Simulation summary

According to r2SCAN, Al₂Fe₃W (space group P4/mmm) has a magnitude of the spin contribution to the iron magnetic moment in the presence of SOC of 2.16 μB.
According to PBEsol, Au4Ga3Bi3 (space group P3m1) (+0.5% biaxial strain in the (0001) plane) has a theoretical band gap E_g of 0.0 eV.
According to r2SCAN+rVV10, amorphous Sn₀.₇₆Mg₀.₁₈Ga₀.₀₆O₁.₇₉ (remark: a learned potential made the glass) has a harmonic c_V at 100 K of 0.163 J/(g K), a harmonic c_V at 150 K of 0.250 J/(g K), a harmonic c_V at 200 K of 0.320 J/(g K), a harmonic c_V at 250 K of 0.372 J/(g K), a harmonic c_V at 300 K of 0.410 J/(g K) and a harmonic c_V at 400 K of 0.459 J/(g K).
According to HSE06+SOC, the junction between AlP₀.₁₈₇₅As₀.₈₁₂₅ and Ga₀.₀₆₂₅Al₀.₉₃₇₅As, (001) orientation, at the in-plane lattice constant of GaAs has an electron barrier from AlP0.1875As0.8125 into Ga0.0625Al0.9375As of 0.126 eV, a hole barrier from AlP0.1875As0.8125 into Ga0.0625Al0.9375As of -0.117 eV, a theoretical E_g(AlP0.1875As0.8125) of 1.96 eV and a theoretical E_g(Ga0.0625Al0.9375As) of 1.97 eV.
According to r2SCAN, MoLaN₃ (space group R3c) (at 600 K) has a κ_ph ∥ a of 3.1 W m-1 K-1, a κ_L along b of 3.1 W m-1 K-1 and a κ_lat (c axis) of 2.7 W m-1 K-1.
At the r2SCAN level, MoGeSi (space group P4/nmm) shows a ρ of 7.66 g/cm3, a ΔE vs. competing phases of 41 meV per atom, an atomisation energy per atom of 5.00 eV atom⁻¹ and a D(E_F) of 0.08 per eV per atom.
According to r2SCAN, Al₄Ni₂HfSc (space group Amm2) has a reflectance (λ = 450 nm) of 47 %, a reflectance (λ = 550 nm) of 53 %, a reflectance (λ = 633 nm) of 56 % and a reflectance (λ = 650 nm) of 57 %.
According to r2SCAN+rVV10, Rh(111)/PbF₂(111) (remark: this method failed a lab check: a work of adhesion's change between two substrates) has an interfacial work of separation of 0.890 J m-2, a work of adhesion W_ad (at most 2γ_metal) of 0.886 J m-2 and an angle of contact of 132 °.